Computed values

monoclinic Ga2S3 (space group Cc) by DFT-r2SCAN => unit-cell volume (Z = 4) 436.8 Å³
cubic AuAgGa2 (space group No. 225) by MACE-MPA-0 (machine-learned potential) => unit-cell volume 290.7 Å³, number of formula units Z 4
rhombohedral LuAc2AlO6 (space group No. 148) by DFT-r2SCAN => unit-cell volume (hexagonal axes) 398.4 Å³, number of atoms in the cell 30
monoclinic BaZrWN4 (space group No. 11) by DFT-PBEsol => unit-cell volume (Z = 2) 232.8 Å³, volume per atom 16.63 Å³
CuAlSnS4 (space group I-4) by DFT-r2SCAN => unit-cell volume (Z = 2) 304.2 Å³
monoclinic Na2HfNbSi2O8(PO4) (space group No. 9) by DFT-r2SCAN => unit-cell volume 1024 Å³, number of formula units Z 4
monoclinic Co2GeSi (space group No. 4) by DFT-r2SCAN => unit-cell volume 90.00 Å³, number of atoms in the cell 8
wurtzite indium(III) arsenide (space group No. 186) by DFT-PBEsol => unit-cell volume (Z = 2) 112.8 Å³
cubic Sc3MoN4 (space group No. 217) by DFT-r2SCAN => unit-cell volume (Z = 8) 696.3 Å³
tetragonal Ca2InGaN2 (space group No. 99) by SCAN => unit-cell volume 101.7 Å³, number of formula units Z 1
monoclinic RhSnS (space group No. 14) by DFT-r2SCAN => unit-cell volume (12 atoms) 225.2 Å³, volume per atom 18.77 Å³
monoclinic NaLa2FeO6 (space group No. 14) by r2SCAN+U => unit-cell volume 250.4 Å³, number of formula units Z 2
Be8NbCr3 (space group P3m1) by DFT-PBE => unit-cell volume (12 atoms) 114.4 Å³
monoclinic YSc3GaN5 (space group No. 8) by DFT-PBEsol => unit-cell volume (Z = 2) 231.7 Å³, volume per atom 11.58 Å³
rhombohedral Pb3SnS3Se (space group No. 160) by PET-OMAD-S (machine-learned potential) => unit-cell volume (hexagonal axes) 619.9 Å³, number of formula units Z 3, volume per atom 25.83 Å³
monoclinic RbMoBr3Cl3 (space group No. 8) by r2SCAN+U+rVV10 => unit-cell volume 506.7 Å³, number of atoms in the cell 16